crystal & space group & method & remark & result \\
\hline
ordered SrTe$_{0.2}$Se$_{0.8}$ & I4/m & HSE06 hybrid DFT & - & calculated minimum direct band gap 3.23 eV; calculated E$_g$^SOC 2.70 eV; calculated min. direct gap (incl. SOC) 3.07 eV \\
interface of InP with Cd$_{0.875}$Mg$_{0.125}$S$_{0.8125}$Se$_{0.1875}$, strained to InP (110) & - & HSE06 + SOC & this method failed a lab check: barrier for electrons & conduction band lineup (Cd$_{0.875}$Mg$_{0.125}$S$_{0.8125}$Se$_{0.1875}$ measured from InP) -0.123 eV \\